DFT results

With r²SCAN, we obtain for Ta5W3 (P4/mmm) a formation energy of -0.08 eV atom⁻¹.
With r²SCAN with HSE06 band edges, we obtain for a vacant Mg site in BiMgVO5 (P21/c) (remark: further charges may be stable) a (+3/+2) defect level above the top of the valence band of 0.59 eV, a (+3/+2) defect level below the bottom of the conduction band of 3.81 eV, a (-1/-2) defect level above the top of the valence band of 1.42 eV and a (-1/-2) defect level below the bottom of the conduction band of 2.98 eV.
With r²SCAN, we obtain for Ti3NbIn2 (P4/mmm) a magnitude of e²qQ/h at the In site of 151 MHz and a highest In NQR frequency of 25.1 MHz.
With r²SCAN with HSE06 band edges, we obtain for substitutional S on the O site in tungsten trioxide (WO3) (P-421m) (site multiplicity 4, Wyckoff letter e, coordinates 0.24 0.74 0.51) (remark: further charges may be stable; The perfect crystal gains by a distortion that a defect or a carrier set off in another calculation, so it is probably unstable at 0 K, and these numbers are for the undistorted form) a (+4/0) defect level above the top of the valence band of 2.04 eV and a (+4/0) defect level below the bottom of the conduction band of 0.43 eV.
With r²SCAN, we obtain for BaP2O6 (P212121) (at 300 K) a lattice component of thermal conductivity (κl) of 1.7 W m-1 K-1, an isotope-pure lattice thermal conductivity (LTC) of 1.7 W m-1 K-1, a polycrystalline lattice thermal conductivity (100 nm grain size) of 1.5 W m-1 K-1, a lattice contribution to the thermal diffusivity of 0.88 mm²/s, a constant-volume volumetric heat capacity ρc_v of 1.92 MJ/(m³ K) and an anharmonic linewidth/frequency (heat-capacity-weighted, %) of 2.1.
Calculations on HfTiSe2Te2 (P-3m1) with rev-vdW-DF2 yield a formation energy of -1.03 eV atom⁻¹.
With r²SCAN, we obtain for InNb3O9 (P21) an elastic stiffness C46 of 10.5 GPa.
With r²SCAN, we obtain for SrPtAuAl2 (P4/nmm) an unscreened Drude plasma frequency ħω_p of 4.82 eV, a minimum unscreened plasma energy over polarizations of 3.74 eV, a lowest plasmon frequency of 11.83 eV, a localized surface plasmon resonance quality factor −ε1/ε2 at 633 nm of 1.1, a solar energy absorption of an opaque layer of 28 % and a T_lum (film thickness 10 nm) of 33 %.
With the RPA on the spins' coupling (on r²SCAN+U's orbitals), we obtain for SrMgFe4O8 (P-31m) a RPA energy difference ΔE = E(AFM) − E(FM) of -342 meV per magnetic atom.
Calculations on L12 WCo3 with r²SCAN yield a density of states at the Fermi level with spin-orbit coupling of 0.33 per eV per atom and a SOC-corrected cohesive energy of 5.22 eV atom⁻¹.
Calculations on Ti4SnC2P (P-6m2) with PBEsol yield an atomic volume of 13.4 Å³/atom.
With r²SCAN, we obtain for TaWGe (P-62m) a calculated density of 15.20 g/cm^3, a cohesive energy per atom of 6.76 eV atom⁻¹ and a density of states at the Fermi energy of 0.282 per eV per atom.